Simulation summary

| crystal | symmetry | method | Cu 3d partial density of states at the Fermi level per eV per Cu atom | Zn 3d partial density of states at the Fermi level per eV per Zn atom | Ge 4s partial density of states at the Fermi level per eV per Ge atom | Ge 4p partial density of states at the Fermi level per eV per Ge atom |
|---|---|---|---|---|---|---|
| Cu12ZnGe3 | P4/mmm | r2SCAN | 0.11 | 0.008 | 0.085 | 0.51 |